Calculated properties

[r2SCAN+rVV10] a-Al2O3-SiO2-P2O5 (molar ratio 41.9:52.9:5.1) (remark: a learned potential made the glass): vibrational entropy at 300 K = 1.68 k_B per atom, E_ZPE = 98.0 meV/atom
[r2SCAN+rVV10] amorphous Al70Si30 oxynitride with 39% N (remark: a learned potential made the glass): vibrational entropy at 300 K = 1.46 k_B per atom, E_ZPE = 97.7 meV/atom